Compound	Theory	Result
BAs(110)/BiPO4(10-10) interface, lattice match 4	r2SCAN+rVV10	shortest distance across the interface 1.45 Å
Ia-3 In2O3(100) on I4/mmm Ca2ZnN2(001)	r2SCAN+rVV10	shortest distance across the interface 2.05 Å
ZrS(001)/triclinic HfZrO4(001) [baddeleyite (001)] interface	r2SCAN+rVV10	shortest distance across the interface 2.16 Å; interfacial dipole -0.289 eV
cubic TaN(100)/ScN(100) interface	r2SCAN+rVV10	shortest distance across the interface 2.17 Å; interfacial dipole 0.141 eV
I41md NbAs(101) on Pbca PdSe2(001)	r2SCAN+rVV10	shortest distance across the interface 2.37 Å; interfacial dipole -0.34 eV
tetragonal YSi2(001)/cubic ZnS(110) interface	r2SCAN+rVV10	shortest distance across the interface 2.27 Å; interfacial dipole -0.464 eV
Cmcm CrB(021) on I41/amd HfSiO4(110)	r2SCAN+rVV10	shortest distance across the interface 1.99 Å; interfacial dipole -0.01 eV
Cmcm YSi(001) on P42/mnm GeO2(101), fit 2	r2SCAN+rVV10	shortest distance across the interface 1.79 Å; interfacial dipole -2.25 eV
PdCu3(100)/Bi2Ru2O7(100) interface	r2SCAN+rVV10	shortest distance across the interface 1.98 Å
Pm-3m RuAl(100) on C2/m Y2Si2O7(110), fit 2	r2SCAN+rVV10	shortest distance across the interface 2.11 Å; interfacial dipole 0.947 eV
CrB(010)/Te2SO7(010) interface, lattice match 2	r2SCAN+rVV10	shortest distance across the interface 1.93 Å; interfacial dipole -4.10 eV
Im-3m W(110) on P21/c As2S3(010)	r2SCAN+rVV10	shortest distance across the interface 2.37 Å; interfacial dipole -0.220 eV
Au(111)/Y2MoO6(110) interface	r2SCAN+rVV10	shortest distance across the interface 2.24 Å; interfacial dipole 0.161 eV
P42/mnm TaO2(100) on P21/c Mg3P2O8(011)	r2SCAN+rVV10	shortest distance across the interface 1.98 Å; interfacial dipole 0.36 eV
NiSi2(111)/ZnO(0001)A interface	r2SCAN+rVV10	shortest distance across the interface 1.66 Å; interfacial dipole 1.17 eV
P63/mmc Hf(0001) on P63mc CdS(0001)A	r2SCAN+rVV10	shortest distance across the interface 2.51 Å; interfacial dipole 0.76 eV
MgS(100)/SiO2(001) [I-42d] interface, lattice match 2	r2SCAN+rVV10	shortest distance across the interface 1.87 Å
ScPt(111)/BaGeF6(11-20) interface	r2SCAN+rVV10	shortest distance across the interface 1.90 Å; interfacial dipole -1.37 eV
BaZnOS(010)/Ge(100) interface	r2SCAN+rVV10	shortest distance across the interface 2.55 Å
Au2O3(110)/GaAs(110) interface	r2SCAN+rVV10	shortest distance across the interface 1.77 Å
TaN(10-11) [P-62m]/WO3(001) interface	r2SCAN+rVV10	shortest distance across the interface 2.03 Å; interfacial dipole -1.92 eV
Cmcm HfSi2(001) on P-3m1 La2O3(01-11)	r2SCAN+rVV10	shortest distance across the interface 1.80 Å; interfacial dipole 2.29 eV
P63/mmc Cr2AlC(0001) on Fm-3m MgO(100)	r2SCAN+rVV10	shortest distance across the interface 2.28 Å; interfacial dipole 2.62 eV
SiS2(100)/SiC2N4(111) interface	r2SCAN+rVV10	shortest distance across the interface 1.71 Å
CaS(100)/CoAl2O4(100) interface	r2SCAN+rVV10	shortest distance across the interface 2.16 Å; interfacial dipole -2.06 eV
Cu3NbS4(110)/HgCdTe2(100) [zincblende (110)] interface	r2SCAN+rVV10	shortest distance across the interface 2.48 Å
Fm-3m Ca(111) on 4H SiC(10-10)	r2SCAN+rVV10	shortest distance across the interface 2.32 Å; interfacial dipole -2.27 eV
Fm-3m PrH2(110) on Cmcm Sr2Ta2O7(010)	r2SCAN+rVV10	shortest distance across the interface 2.52 Å; interfacial dipole -1.41 eV
P42/mnm RuO2(100) on P-3m1 Tm2O2S(0001)	r2SCAN+rVV10	shortest distance across the interface 1.97 Å; interfacial dipole 1.04 eV
Pm-3n V3Ge(100) on P-3m1 Nd2O3(0001), fit 2	r2SCAN+rVV10	shortest distance across the interface 1.85 Å; interfacial dipole 1.43 eV
P63/mmc MnAs(10-10) on P-62m CaP(10-10)	r2SCAN+rVV10	shortest distance across the interface 2.41 Å; interfacial dipole 2.01 eV
HfW2(110)/Nb2O5(100) interface	r2SCAN+rVV10	shortest distance across the interface 2.05 Å; interfacial dipole -0.72 eV